Calculated properties

InCrCl6 in No. 5, at T = 300 K | r²SCAN+U+rVV10 | median free path (heat carriers) 37 nm | median speed (heat carriers) 2.2 km/s | median lifetime (heat carriers) 15 ps